Calculated properties

Crystal; Symmetry; Case; Method; Result
GaAl3AsSb3; Amm2; 2 GPa; DFT-HSE06; lowest zone-centre optic mode frequency (negative when imaginary) 48.86 cm⁻¹
AgMg2AlTe4; I-42m; -; r²SCAN+rVV10; volume 31.8 Å³/atom